DFT results

| crystal | space group | theory | result |
|---|---|---|---|
| Cd₂Zn₂SSeTe₂ | Pmm2 | GGA-PBE | unit cell volume 228.7 Å³; number of formula units Z 1; volume per atom 28.59 Å³ |
| Ga₃InTlCu | P4/nmm | r2SCAN meta-GGA | conventional cell volume 249.7 Å³; number of formula units Z 2 |
| Y₂SbP | R3̄m | r²SCAN+rVV10 | unit cell volume (hexagonal axes) 311.0 Å³; number of atoms in the cell 12; volume per atom 25.92 Å³ |
| GaAuZn₂Se₄ | Amm2 | r2SCAN meta-GGA | unit cell volume (Z = 2) 385.1 Å³ |